First-principles data

Compound & Space group & Theory & Result \\
\hline
Mg2CdO3 & Cc & r2SCAN & frequency of the highest phonon mode 655 cm-1; ω$_{LO}$,max at Γ 655 cm-1; first moment of the normalized phonon density of states 355 cm-1; Debye characteristic temperature from the first moment of the phonon spectrum 682 K; largest phonon band gap 12 cm-1; vibrational energy at 0 K 66.1 meV/atom \\
cesium hexachloroplumbate(IV) (Cs$_2$PbCl$_6$) & Fm$\bar{3}$m & r²SCAN+rVV10 & frequency of the highest phonon mode 284 cm-1; ω$_{LO}$,max at Γ 280 cm-1; first moment of the normalized phonon density of states 125 cm-1; Debye characteristic temperature from the first moment of the phonon spectrum 240 K; largest phonon band gap 64 cm-1; vibrational energy at 0 K 23.3 meV/atom \\
CaSn$_2$N$_2$ & R$\bar{3}$m & r²SCAN+rVV10 & frequency of the highest phonon mode 574 cm-1; ω$_{LO}$,max at Γ 573 cm-1; first moment of the normalized phonon density of states 263 cm-1; Debye characteristic temperature from the first moment of the phonon spectrum 504 K; largest phonon band gap 31 cm-1; vibrational energy at 0 K 48.9 meV/atom \\
Ag$_3$GeF$_7$ & Cm & r2SCAN & frequency of the highest phonon mode 634 cm-1; ω$_{LO}$,max at Γ 634 cm-1; first moment of the normalized phonon density of states 240 cm-1; Debye characteristic temperature from the first moment of the phonon spectrum 461 K; largest phonon band gap 75 cm-1; vibrational energy at 0 K 44.7 meV/atom \\
K$_2$CuNbSe$_4$ & Fddd & r²SCAN+rVV10 & frequency of the highest phonon mode 342 cm-1; ω$_{LO}$,max at Γ 342 cm-1; first moment of the normalized phonon density of states 136 cm-1; Debye characteristic temperature from the first moment of the phonon spectrum 261 K; largest phonon band gap 70 cm-1; vibrational energy at 0 K 25.3 meV/atom \\
Ba$_2$CdBr$_6$ & P2$_1$/c & r²SCAN+rVV10 & frequency of the highest phonon mode 184 cm-1; ω$_{LO}$,max at Γ 184 cm-1; first moment of the normalized phonon density of states 92 cm-1; Debye characteristic temperature from the first moment of the phonon spectrum 177 K; largest phonon band gap 0 cm-1; vibrational energy at 0 K 17.2 meV/atom \\
ZnMnSnO$_4$ & P4$_1$22 & r²SCAN+U & frequency of the highest phonon mode 653 cm-1; first moment of the normalized phonon density of states 331 cm-1; Debye characteristic temperature from the first moment of the phonon spectrum 634 K; largest phonon band gap 0 cm-1; vibrational energy at 0 K 61.5 meV/atom; constant-volume specific heat (Cv, 298 K) 0.456 J/(g K) \\
M'-ytterbium tantalate & - & r2SCAN & frequency of the highest phonon mode 822 cm-1; ω$_{LO}$,max at Γ 822 cm-1; first moment of the normalized phonon density of states 360 cm-1; Debye characteristic temperature from the first moment of the phonon spectrum 690 K; largest phonon band gap 0 cm-1; vibrational energy at 0 K 66.9 meV/atom \\